Computed values

A Bi antisite on the Ag site in rhombohedral AgBiSe2 (#166) was studied in HSE06 (remark: further charges may be stable), where its E(+/2+) - E_VBM equals 0.72 eV, its E_CBM - E(+/2+) equals 0.00 eV, its E(0/+) - E_VBM equals 0.72 eV and its E_CBM - E(0/+) equals 0.00 eV.
A Sc antisite on the Al site in monoclinic Al4 Ba6 O15 Sc2 (#13) (4g site at (0.25, 0.25, 0.05)) was studied in r2SCAN with HSE06 band edges (remark: further charges may be stable), where its E(-/0) - E_VBM equals 4.75 eV, its E_CBM - E(-/0) equals 0.63 eV and its E(2-/-) - E_VBM equals 5.19 eV.